compound  symmetry  case  method  remark  result  experiment
orthorhombic Co5B2P  Fmmm  Pd_Co defect (4-fold site), 1 out of 20  HSE06  doubtful: it includes the strain energy of another functional's geometry  substitutional energy 0.34 eV  -
cubic AlLiCs2H6  Fm-3m  -  LAK  -  strong optical absorption onset E_onset at 10 μm⁻¹ 4.798 eV; reflectance at 589 nm 10.19 %; n(589 nm) 1.938; absorption index k at 589 nm 0.000; n(193 nm) 1.909; absorption index k at 193 nm 1.649  -
AgCuGa  Cc  -  PBEsol  -  softest optical mode frequency at q = 0 (negative if unstable) 63.29 cm^-1; electron-phonon interaction constant lambda 0.432; electronic mean free path at T = 300 K 10.43 nm  -
TbH2  Fm-3m  -  r2SCAN  -  CIELAB lightness L* 52; a* value -10; CIE b* -15; chroma in the CIE L*a*b* colour space 18  -
monoclinic RhAuS2  C2/c  -  r2SCAN  -  average self-force constant of Au 104 N/m; average self-force constant of Rh 284 N/m; average self-force constant of S 204 N/m  -
hexagonal Nb4CaO11  P6_322  at T = 300 K  r2SCAN  -  lattice contribution to the thermal conductivity 1.9 W/(m·K); lattice thermal conductivity κl in the absence of isotopic disorder 1.9 W/(m·K); lattice thermal conductivity of a polycrystal with 100 nm grains 1.8 W/(m·K); lattice contribution to the thermal diffusivity 0.78 mm²/s; isochoric heat capacity per unit volume 2.43 MJ/(m³ K); heat-capacity-weighted anharmonic linewidth (% of frequency) 6.0  -
tetragonal Fe8V  I4/mmm  -  r2SCAN  -  unscreened plasma energy of the conduction electrons 4.91 eV; lowest unscreened intraband plasma energy over electric-field directions 4.76 eV; lowest volume plasmon energy Ep 7.15 eV; opaque-surface solar absorptance α_sol 40 %; visible light transmittance of a 10 nm film 20 %; energy width ΔE of the hyperbolic window 0.00 eV  -
monoclinic Ga2Au3Pd2  C2/m  -  r2SCAN  -  CIELAB lightness L* 78; a* value 4; CIE b* 5; chroma in the CIE L*a*b* colour space 7  -
monoclinic Ca4C3  P2/m  -  r2SCAN  -  net magnetic moment μ 0.05 Bohr magnetons per atom  -
rhombohedral Mo2NiBaO8  R-3  -  r2SCAN+U  -  average self-force constant of Ba 54 N/m; average self-force constant of Ni 182 N/m; average self-force constant of Mo 946 N/m; average self-force constant of O 256 N/m  -
trigonal Ga3Zn2  P-3m1  -  r2SCAN  -  interband ε2 at 0.5 eV 121; interband ε2 at 0.75 eV 72; interband ε2 at 1 eV 54; interband ε2 at 1.25 eV 35; interband ε2 at 1.5 eV 23; interband ε2 at 2 eV 19  -
Cl  C2/m  -  LDA  doubtful: it includes the strain energy of another functional's geometry  ΔE (vs. I-43m phase) -101.4 meV atom⁻¹  -
FeB-type TiSi  Pnma  -  PBEsol+DMFT at 600 K with a fixed double counting, paramagnetic  -  theoretical paramagnetic-phase band gap from dynamical mean-field theory 0.0 eV; correlation-induced mass enhancement calculated with DMFT 1.15; Sommerfeld coefficient γ per formula unit from DMFT 1.4 mJ/(mol K²); largest instantaneous local magnetic moment along one axis from DMFT 1.64 μ_B; largest PM-state long-lived site magnetic moment along one axis calculated with DMFT 0.06 μ_B  band gap = 0 eV (metallic, no gap)
Pt3In2Sn  P6/mmm  (20-21) surface  r2SCAN  -  γ_surf 1.01 J/m^2  -
Hf2ZnN  P63/mmc  -  r2SCAN  -  avg. Bader vol. (Hf) 14.2 Å^3; avg. Bader vol. (Zn) 21.9 Å^3; avg. Bader vol. (N) 11.8 Å^3  -
monoclinic Cu2SiSe3  Cc  V_Si defect  HSE06  further charges may be stable  charge-state transition level (0/−) referenced to the VBM 0.33 eV; charge-state transition level (0/−) under the CBM 1.07 eV; charge-state transition level (−/2−) referenced to the VBM 0.57 eV; charge-state transition level (−/2−) under the CBM 0.83 eV; charge-state transition level (2−/3−) referenced to the VBM 1.17 eV; charge-state transition level (2−/3−) under the CBM 0.23 eV  -
MoGaSb  I4mm  -  r2SCAN+SOC  -  average DOS within approximately ±0.4 eV of the Fermi level 0.194 states/eV per atom  -
cubic PdTl2Cl6  Fm-3m  at T = 300 K  r2SCAN+rVV10  -  phonon frequency below which 50% of the heat is carried for a grain size of 100 nm 27 cm^-1; phonon frequency below which 90% of the heat is carried for a grain size of 100 nm 162 cm^-1  -
hexagonal NbTi3  P6_3/mmc  -  r2SCAN  -  average net Bader charge per Ti atom 0.55 e; average net Bader charge per Nb atom -1.64 e  -
monoclinic Au2BaSiSe2Te2  C2  -  HSE12s  -  mean atomic volume 31.1 Å3/atom  -
tin disulfide  -  nanosheet  r2SCAN  -  theoretical bandgap 1.97 eV  -
monoclinic Au2MgF8  P2_1/c  -  r2SCAN with HSE06 band edges  only lower bounds  p-type Fermi-level pinning energy relative to the valence band maximum -0.25 eV  -
Pd8SnAs2  C2/m  -  r2SCAN  -  electric field gradient Vzz at Sn 9.00 ×10²¹ V/m²; η of the EFG at Sn 0.16; electric field gradient Vzz at As -4.46 ×10²¹ V/m²; η of the EFG at As 0.53; magnitude of CQ(As) 33.5 MHz; highest As NQR frequency 17.5 MHz  -
trigonal Ga2Au2MgLa  P-3m1  -  r2SCAN  -  avg. Bader vol. (La) 23.2 Å^3; avg. Bader vol. (Mg) 6.0 Å^3; avg. Bader vol. (Au) 28.7 Å^3; avg. Bader vol. (Ga) 18.9 Å^3  -
rhombohedral GaSiTe  R-3m  -  r2SCAN+rVV10  -  electric field gradient Vzz at Ga -8.71 ×10²¹ V/m²; η of the EFG at Ga 0.00; magnitude of CQ(Ga) 36.0 MHz; highest Ga NQR frequency 18.0 MHz; electric field gradient Vzz at Si -0.70 ×10²¹ V/m²; η of the EFG at Si 0.00  -
monoclinic Ru3NbO8  C2/m  -  SevenNet-l3i5 (machine-learned potential)  -  bulk modulus B0 248 GPa  -
tetragonal Al5CuRh4  P4/mmm  -  SOGGA11  without LO-TO splitting  highest Γ-point phonon frequency 381 cm^-1  -
SrMg6Al2  P4/mmm  -  PBEsol  -  softest optical mode frequency at q = 0 (negative if unstable) 100.6 cm^-1  -
B8 beryllium selenide  -  -  MN15-L  -  theoretical direct band gap 3.598 eV  BeSe (zincblende, F-43m): smallest direct gap = 5.5 eV (direct gap at zone centre)
orthorhombic In5Zn  Cmmm  -  r2SCAN  -  shortest Zn–In bond length 2.85 Å; In–In nearest-neighbor distance 3.22 Å  -
cubic PtErSb  F-43m  -  r2SCAN  -  static relative permittivity 19.8  -
orthorhombic Cu2Nb  Immm  keeping the NbPd2 lattice  HSE06  -  softest optical mode frequency at q = 0 (negative if unstable) 120.7 cm^-1  -